{"compound": "Ti2PdPtCu2In2", "space_group": "P-4m2", "method": "r2SCAN", "main component Vzz of the EFG tensor at Ti [×10²¹ V/m²]": -0.87, "EFG asymmetry parameter η at the Ti site": 0.82, "abs(CQ) for Ti [MHz]": 5.22, "highest ν_NQR(Ti) [MHz]": 1.04, "main component Vzz of the EFG tensor at Pd [×10²¹ V/m²]": 0.19, "EFG asymmetry parameter η at the Pd site": 0.00}
{"compound": "TiCu3", "space_group": "Pmmn", "method": "r2SCAN", "1D u_rms(Ti) at 0 K [Å]": 0.043, "1D u_rms(Cu) at 0 K [Å]": 0.042}
{"compound": "monoclinic NbO2 (niobium dioxide)", "space_group": "P2/c, no. 13", "method": "r²SCAN with spin–orbit coupling", "remark": "The undoped crystal's own electrons and holes change the coefficient by 10 μV/K or more up to 10²¹ per cm³ at 300 K, up to 10²¹ at 600 K and up to 10²¹ at 900 K, and the second set's often at heavier doping and lower temperature too. Those values, of which some even have their sign reversed, hang on the overlap, and on giving electrons and holes the same relaxation time. r2SCAN can close a real gap", "undoped conductivity-to-relaxation-time ratio in the third most conductive principal direction at 300 K [×10¹⁸ per Ω m s]": 33, "undoped conductivity-to-relaxation-time ratio in the third most conductive principal direction at 600 K [×10¹⁸ per Ω m s]": 36, "undoped conductivity-to-relaxation-time ratio in the third most conductive principal direction at 900 K [×10¹⁸ per Ω m s]": 39}
{"compound": "Ba3ZnPtO6", "space_group": "R-3c", "method": "r2SCAN", "main component Vzz of the EFG tensor at Ba [×10²¹ V/m²]": 11.1, "EFG asymmetry parameter η at the Ba site": 0.30, "abs(CQ) for Ba [MHz]": 63.2, "highest ν_NQR(Ba) [MHz]": 32.1, "main component Vzz of the EFG tensor at Zn [×10²¹ V/m²]": -4.06, "EFG asymmetry parameter η at the Zn site": 0.00}
{"compound": "monoclinic KCo(HCO2)3 (potassium cobalt formate)", "space_group": "C2/c, no. 15", "method": "r²SCAN+U", "average second-order on-site IFC of K atoms [N/m]": 43, "average second-order on-site IFC of Co atoms [N/m]": 171, "average second-order on-site IFC of H atoms [N/m]": 211, "average second-order on-site IFC of C atoms [N/m]": 917, "average second-order on-site IFC of O atoms [N/m]": 425}
{"compound": "CuCdPtO4", "space_group": "Imma", "method": "r²SCAN+U", "mean Bader charge on copper atoms [e]": 1.21, "mean Bader charge on cadmium atoms [e]": 1.28, "mean Bader charge on platinum atoms [e]": 1.61, "mean Bader charge on oxygen atoms [e]": -1.02}
{"compound": "Fm-3m LaS(100) on F-43m GaP(110)", "method": "r²SCAN+rVV10", "remark": "this method failed a lab check: work of separation", "work of separation per unit area [J m⁻²]": 1.14}
{"compound": "rhombohedral HfZr2Fe9", "space_group": "R-3m, no. 166", "method": "r2SCAN", "mean atomic volume [Å³/atom]": 14.2}
{"compound": "EuCuIn4", "space_group": "Cmcm", "method": "r2SCAN", "partial DOS of Eu 5d states at EF per eV and Eu atom": 0.38, "partial DOS of Eu 4f states at EF per eV and Eu atom": 0.34, "partial DOS of Cu 3d states at EF per eV and Cu atom": 0.070, "partial DOS of In 5s states at EF per eV and In atom": 0.078, "partial DOS of In 5p states at EF per eV and In atom": 0.22}
{"compound": "Ca5Si4", "space_group": "C2/m", "system": "(010) surface, ending in Ca5Si4 over Ca5Si4", "method": "r2SCAN", "WF [eV]": 3.42}
{"compound": "monoclinic C14H14N4S2", "space_group": "P21/c, no. 14", "method": "r²SCAN with spin–orbit coupling", "valence-band spin splitting [meV]": 0.00, "k-linear spin-splitting coefficient of the valence band [eV Å]": 0.00, "spin-orbit-induced spin splitting in the conduction band [meV]": 0.00, "conduction-band spin-splitting coefficient α [eV Å]": 0.00}
{"compound": "tetragonal YAu2", "space_group": "I4/mmm, no. 139", "method": "r2SCAN", "r.m.s. amplitude of thermal vibration of Y along the c-axis at T = 298 K [Å]": 0.080, "r.m.s. amplitude of thermal vibration of Y transverse to the c-axis at T = 298 K [Å]": 0.080, "r.m.s. amplitude of thermal vibration of Au along the c-axis at T = 298 K [Å]": 0.084, "r.m.s. amplitude of thermal vibration of Au transverse to the c-axis at T = 298 K [Å]": 0.105}
{"compound": "orthorhombic CsPO2F2 (cesium difluorophosphate)", "space_group": "Pnma, no. 62", "method": "r2SCAN", "calculated VBM–CBM gap [eV]": 6.16}
{"compound": "2H-tungsten diselenide", "system": "iridium-for-tungsten substitution, sublattice concentration 1/8", "method": "rVV10", "substitution energy E_sub [eV]": 2.56}
{"compound": "BaAl4As2O12", "space_group": "I4/m", "method": "r2SCAN", "r.m.s. amplitude of thermal vibration of O along the c-axis at T = 298 K [Å]": 0.058, "r.m.s. amplitude of thermal vibration of O transverse to the c-axis at T = 298 K [Å]": 0.066}
{"compound": "orthorhombic AgScS2", "space_group": "Pnma, no. 62", "method": "r²SCANh", "ε_inf": 7.23, "wavenumber of the lowest optical phonon at the Γ point [cm-1]": -13, "highest optical phonon frequency for q → 0 including the nonanalytic term [cm-1]": 377}